Computed values

Mg₃Sn₅O₈ [Cmm2], 2D slab, 1 layer
functional: HSE06+D3
mean distance to the nearest neighbour: 2.046 Å
height between the outermost atoms: 2.313 Å
lattice constant a: 10.84 Å
lattice constant b: 10.85 Å